With PBE+D3(BJ), we obtain for a sheet of NbWS2Se2 in Cm (1 layer) a cleavage energy Ecl of 0.6 J m-2. Calculations on TaWMo in I4mm with GGA-PBE yield a theoretical E_gap of 0.0 eV. Calculations on NbVF6 in I4/m with GGA-PBE yield a maximum local magnetic moment of 1.97 μB, a magnetic polarization J of 0.00 T and an energy gain of the FM state over the most stable alternative spin configuration of -13 meV per magnetic atom. With PET-OMAD-S (machine-learned potential), we obtain for InScN2 in P3m1 a cell volume per atom of 15 Å³/atom. With PBEsol, fully quasi-harmonic, we obtain for ZrMoP in P-62m a full-QHA αV/3 at 300 K (PBEsol) of 6.7 ×10⁻⁶ K⁻¹. With LDA, we obtain for AgAu in P4/mmm (m/n superlattice, m = 1, n = 1) a ρλ product along [001] of 9.887 10⁻¹⁶ Ω m². Experiment gives AgInTe2 (I-42d) a cohesive energy of 2.68 eV per atom (mass spectrometry). Experiment gives AgInTe2 (chalcopyrite, I-42d) a density of 6.08 g/cm³. With r2SCAN+rVV10, we obtain for AgInTe2 (silver indium ditelluride) in Cmmm a mass density of 5.61 g/cm³, a signed distance to the hull of all other phases (positive above) of 60 meV/atom and a cohesive energy (E_coh) of 2.97 eV per atom. With r²SCAN, we obtain for K2LiVO4 in C2/m (remark: without LO-TO splitting) a highest Γ-point phonon frequency of 882 1/cm. With r²SCAN, we obtain for CeRhPt2 in P-3m1 a theoretical E_gap of 0.0 eV. Calculations on Bi2CdTe4 in R-3m with HSE06 yield a theoretical smallest direct band-gap energy Eg,dir of 0.79 eV. Calculations on a (11-20)-oriented NiAs-type chromium monoantimonide surface in P6_3/mmc (8.0 Å thin film) with GGA-PBEsol yield an E_vac − EF of 4.7 eV. With GGA-PBEsol, we obtain for Al3P2Sb in I-4m2 (+0.8% (001) biaxial strain) a length of lattice vector a of 4.066 angstrom, a unit-cell parameter c of 16.90 angstrom, a mass density of 3.146 g/cm³, an average distance from each atom to its closest neighbor of 2.443 angstrom, a distance from antimony to the closest atom in its first coordination shell of 2.610 angstrom and a first-shell Sb bond distance (max.) of 2.610 angstrom.